Simulation summary

At the r2SCAN level, the Pd5In3 intermetallic shows a relative formation volume of -12.82 %, a formation energy of -454.24 kJ/mol, a reaction energy for formation from competing phases of -10.24 kJ/mol, a Young's modulus of elasticity of 100.500 GPa, a bulk modulus of 142.9 GPa and a modulus of rigidity (G) of 36.3 GPa.
According to r2SCAN, Au5Zn8 with 2/10 of the Au sublattice occupied by Pt and 2/16 of the Zn sublattice by Sn (remark: it fails the test of stability) has a relative formation volume of -1.46 %, a formation energy of -0.218 eV/atom and a reaction energy for formation from competing phases of 0.058 eV/atom.
According to r2SCAN, Cu9In4 with 3/16 of the In sublattice occupied by Bi (remark: it fails the test of stability) has a relative formation volume of -9.41 %, a formation energy of 0.0438 eV/atom and a reaction energy for formation from competing phases of 0.076 eV/atom.
At the r2SCAN level, PdSn with Au on 2 of 12 Pd sites shows a relative formation volume of -4.40 %, a formation energy of -0.496 eV/atom and a reaction energy for formation from competing phases of 0.015 eV/atom.